First-principles data

NiMn2N2 [C2/m]
functional: DFT (r2SCAN)
hull distance: 178 meV/atom
cohesive energy: 4.43 eV/atom
DOS at EF: 0.50 per eV per atom
bare electronic specific heat coefficient γ: 5.90 mJ/(mol K²)
density ρ: 5.96 g cm⁻³

doubly substituted AuSn4 (Au → Ni at 1 of 4 Au sites, Sn → Al at 5 of 16 Sn sites)
functional: DFT (r2SCAN)
remark: it fails the test of stability
relative formation volume ΔVf/V_elements: 2.47 %
enthalpy of formation: -0.0859 eV/atom
energy above competing phases: 0.16 eV/atom